DFT results

When Zn₂Co₉Ca (R-3m, rhombohedral) is calculated with PBE (remark: another spin order may be lower), the magnetic moment per formula unit is 13.82 μB.

We ran HSE06 on FeCoPt2 (Cm) (remark: another spin order may be lower) and found that its magnetic moment per formula unit is 6.14 μB.

We ran r²SCAN on PbO2 (Pnma) and found that its magnetic moment per formula unit is 0.00 μB.

When Ir₄Sr₁₁O₂₄ (I4₁/a, tetragonal) is calculated with r²SCAN, the magnetic moment per formula unit is 4.3 μB.

We ran r²SCAN on Co₂Te₃ (R-3c, rhombohedral) and found that its magnetic moment per formula unit is 2.0 μB.

We ran PBEsol on NiTcW₂TaZr₃C₄ (P4mm, tetragonal) and found that its magnetic moment per formula unit is 0.00 μB.

We ran r²SCAN on MnBPO (Pmc21) and found that its magnetic moment per formula unit is 0.00 μB.

We ran PBE on double perovskite IrSmBa₂O₆ (remark: 4f moments left out) and found that its magnetic moment per formula unit is 2.0 μB.

When CrMnCl₄ (Fdd2, orthorhombic) is calculated with r²SCAN, the magnetic moment per formula unit is 1.00 μB.

We ran rev-vdW-DF2 on GeI4 (I-43m) and found that its magnetic moment per formula unit is 0.00 μB.

When NiVSi (F-43m, cubic) is calculated with LDA (remark: another spin order may be lower), the magnetic moment per formula unit is 0.73 μB.

When La2CuMnAsO2Te (P4/nmm) is calculated with r²SCAN, the magnetic moment per formula unit is 0.00 μB.

We ran PBEsol on CoRh (P-6m2, hexagonal) and found that its magnetic moment per formula unit is 2.47 μB.

When Fe₆CoCr (I4/mmm, tetragonal) is calculated with OFR2 (remark: doubtful; another spin order may be lower), the magnetic moment per formula unit is 13.44 μB.

When Pd₄NiCoSi₃ (Amm2, orthorhombic) is calculated with PBEsol (remark: the magnetic order is undecided), the magnetic moment per formula unit is 0.58 μB.

We ran r2SCAN+U+rVV10 on ammineite (CuN₂H₆Cl₂) and found that its magnetic moment per formula unit is 0.00 μB.